CaCd2Sb2 (P-3m1) | HSE06 hybrid DFT | volume of the unit cell (Z = 1): 145.2 Å³
Pd3Cu3Sn2 (#166) | DFT (PBE) | unit cell volume (hexagonal axes): 372.7 Å³ | number of atoms in the cell: 24
ErSi (erbium monosilicide) (#63) | r2SCAN+rVV10 | volume of the unit cell (8 atoms): 165.2 Å³
Lu2AuO2 (#139) | r2SCAN+rVV10 | cell volume V (Z = 2): 164.3 Å³ | volume per atom: 16.43 Å³
Eu2NiN (#63) | r2SCAN meta-GGA | unit cell volume: 305.8 Å³ | number of atoms in the cell: 16 | volume per atom: 19.11 Å³
Li8Na4HgPb3 (Pm-3m) | DFT (PBEsol) | unit cell volume: 334.3 Å³ | number of formula units Z: 1
ordered GaP0.6As0.4 (#44) | PET-OMAD-S+D3(BJ) (machine-learned potential) | cell volume (20 atoms): 409.4 Å³
anti-Ruddlesden–Popper Ba4As2O (I4/mmm) | r2SCAN meta-GGA | cell volume V (Z = 2): 462.1 Å³ | volume per atom: 33.01 Å³
KSeAsS (Cc) | PBE0 | unit-cell volume: 529.1 Å³ | number of atoms in the cell: 16
SiSeS (#46) | HSE06 hybrid DFT | conventional cell volume: 410.2 Å³ | number of formula units Z: 4
As2O3 (arsenic(III) oxide) (#164) | AM05 | conventional cell volume (5 atoms): 58.67 Å³
MgAl2S4 (magnesium thioaluminate) (#82) | DFT (PBE) | unit cell volume: 316.8 Å³ | number of formula units Z: 2
W2SSe3 (P2/m) | PBE+D3(BJ) | volume of the unit cell: 231.1 Å³ | number of formula units Z: 2
Sc4Sb3Se (Pm-3m) | r2SCAN meta-GGA | cell volume (8 atoms): 194.9 Å³ | volume per atom: 24.36 Å³
NbCoIr2 (Cmcm) | r2SCAN meta-GGA | cell volume V (16 atoms): 225.0 Å³
Ti3AlC2 (titanium aluminum carbide 312) (#194) | DFT (PBEsol) | unit cell volume: 149.2 Å³ | number of formula units Z: 2 | volume per atom: 12.43 Å³